With r2SCAN+D3(BJ), we obtain for a freestanding sheet of intermetallic CuBi [No. 51] (1L nanosheet) a cleavage energy E<sub>cl</sub> of 0.56 J m-2.